DFT results

[r2SCAN] GaLaZn [P6_3/mmc], neutral vacancy on the lanthanum sublattice, La-rich regime (remark: Another defect let the crystal relax to a form that is 20 meV per atom lower, so the crystal is unstable at 0 K, and these numbers are for the undistorted form): unrelaxed formation energy = 3.57 eV
[r2SCAN] CaAuIn [Pnma], neutral Ca vacancy, Ca-rich: unrelaxed formation energy = 2.67 eV
[r2SCAN] F7KSc2 [Cmmm], neutral vacancy on the fluorine sublattice, site 8q at 0.19 0.14 0.5, F-rich: unrelaxed formation energy = 6.93 eV
[r2SCAN] hibonite (Al12CaO19), neutral vacancy on the calcium sublattice, Ca-rich regime: unrelaxed formation energy = 10.90 eV
[r2SCAN] Au5Ca [F-43m], neutral vacancy on the calcium sublattice, Ca-rich regime: unrelaxed formation energy = 3.42 eV
[r2SCAN+rVV10] ordered Ga0.875Al0.125Sb [F-43m], neutral vacancy on the aluminum sublattice, Al-rich regime: unrelaxed formation energy = 2.87 eV
[r2SCAN] La2PdZn3 [Pmm2], neutral La vacancy, site 1a at 0 0 0, La-rich: unrelaxed formation energy = 3.16 eV, change of net moment = 0.0 μB
[r2SCAN] Zr3AlN [Cmcm], neutral Al vacancy, Al-rich: unrelaxed formation energy = 3.11 eV, change of net moment = 0.0 μB
[r2SCAN] ordered ZnSe0.8S0.2 [R3m], neutral vacancy on the selenium sublattice, 3a position, fractional coordinates 0, 0, 0.15, selenium-rich environment: unrelaxed formation energy = 4.54 eV, change of net moment = 0.0 μB
[r2SCAN] GeHf3O8 [P-43m], neutral vacancy on the hafnium sublattice, Hf-rich regime: unrelaxed formation energy = 19.01 eV, change of net moment = 2 μB
[r2SCAN] NaNd(SO4)2 [P-1], neutral O vacancy, site 2i at 0.25 0.25 0.62, O-rich: unrelaxed formation energy = 3.38 eV, change of net moment without 4f moments = 0.0 μB
[r2SCAN+rVV10] hexagonal Ge2Sb2Te5, neutral vacancy on the tellurium sublattice, Wyckoff position 2d (1/3, 2/3, 0.41), Te-rich conditions: unrelaxed formation energy = 1.81 eV, change of net moment = 0.0 μB